PET-MAD-S 1.6 (machine-learned potential) run on fluorite-type AuIn2, +2% [110] uniaxial strain finished: strain energy = 1.177 meV/atom, σ_uniaxial (tensile > 0) = 0.828 GPa
revPBE+D3(BJ) run on lanthanum aluminum germanide (space group I4_1md), (001)-plane biaxial strain: +1.2% finished: strain energy = 3.010 meV/atom, average in-plane stress (σ_xx + σ_yy)/2 (tensile > 0) = 1.638 GPa
GGA-PBEsol run on In2AlN3 (space group P-3m1), strained +1.5% in shear between [0001] and [11-20] finished: strain energy = 0.858 meV/atom, stress in shear = 1.662 GPa
GGA-PBE run on InGaSeTe (space group Fmmm), (001)-plane biaxial strain: +0.75% finished: strain energy = 0.402 meV/atom, average in-plane stress (σ_xx + σ_yy)/2 (tensile > 0) = 0.381 GPa
GGA-PBEsol run on rhombohedral perovskite rubidium germanium iodide, (10-10)-plane biaxial strain: -3% (remark: doubtful: the k-mesh, or the interpolation on it, may be too coarse) finished: strain energy = 8.360 meV/atom
GGA-PBE run on AlGa3O6 (space group R3), +2% biaxial strain in the (0001) plane, other dimensions held (remark: doubtful) finished: strain energy = 12.34 meV/atom
GGA-PBE run on NaMnH3 (space group Pm-3m), (111)-plane biaxial strain: -1.5% (remark: not the ground state; doubtful: it includes the strain energy of another functional's geometry) finished: strain energy = 4.730 meV/atom
r²SCAN run on AlBNAs (space group R3m), (10-10)-plane biaxial strain: +0.8% finished: strain energy = 1.824 meV/atom, average in-plane stress (σ_xx + σ_yy)/2 (tensile > 0) = 3.011 GPa
Vashishta (force field) run on indium(III) phosphide, (110)-plane biaxial strain: +2% finished: strain energy = 7.711 meV/atom, average in-plane stress (σ_xx + σ_yy)/2 (tensile > 0) = 2.409 GPa
r²SCAN run on wurtzite zinc sulphide (space group P6_3mc), (0001)-plane biaxial strain: +1.5% finished: strain energy = 4.330 meV/atom, average in-plane stress (σ_xx + σ_yy)/2 (tensile > 0) = 2.430 GPa
MS2 run on SiSn (space group P-6m2), +2.25% biaxial (0001) strain at constant perpendicular cell length finished: strain energy = 13.51 meV/atom, average in-plane stress (σ_xx + σ_yy)/2 (tensile > 0) = 3.410 GPa
r²SCAN run on K2PdBr4 (space group P4/mmm), +1% uniaxial strain along [001] finished: strain energy = 0.150 meV/atom, σ_uniaxial (tensile > 0) = 0.191 GPa
PET-MAD-S 1.6 (machine-learned potential) run on cubic titanium monocarbide, uniaxial ε_[111] = -1.5%, ε_⊥ = 0 finished: strain energy = 3.494 meV/atom, σ_uniaxial (tensile > 0) = -7.207 GPa
EDIP (force field) run on 3C-silicon carbide (space group F-43m), (110)-plane biaxial strain: +3% finished: strain energy = 27.80 meV/atom, average in-plane stress (σ_xx + σ_yy)/2 (tensile > 0) = 13.78 GPa
rev-vdW-DF2 run on lead(II) selenide (space group Cmcm), uniaxial ε_[100] = +2.4%, ε_⊥ = 0 finished: strain energy = 3.908 meV/atom, σ_uniaxial (tensile > 0) = 1.810 GPa
PBE+D3(BJ)-ATM run on zincblende aluminum nitride, (111)-plane biaxial strain: -1% finished: strain energy = 3.289 meV/atom, average in-plane stress (σ_xx + σ_yy)/2 (tensile > 0) = -5.119 GPa